Simulation summary

Crystal  Symmetry  Method  Volume [Å³/atom]
cubic RhPuH3  Pm-3m  r2SCAN meta-GGA  10
TmHg3  P63/mmc  r2SCAN meta-GGA  23
cubic ZnHgZr6  Pm-3  PET-OMat-S (machine-learned potential)  21
trigonal Ca2BaP2  P-3m1  DFT (PBEsol)  30